At the r²SCAN+D3(BJ) level, W$_{3}$MoO$_{8}$ (Pmm2, #25) shows a conventional cell volume of 136.7 Å³ and a number of formula units Z of 1.

According to r²SCAN, BaYFe$_{2}$O$_{6}$ (Pc, #7) has a conventional cell volume of 237.2 Å³, a number of atoms in the cell of 20 and a volume per atom of 11.86 Å³.

At the r²SCAN+rVV10 level, Cs$_{2}$GaBrF$_{4}$ (P4/mmm, #123) shows a conventional cell volume (Z = 1) of 165.3 Å³.

At the r²SCAN+SOC level, Hf2Ru6B (Fm-3m) shows a conventional cell volume (Z = 4) of 511.7 Å³.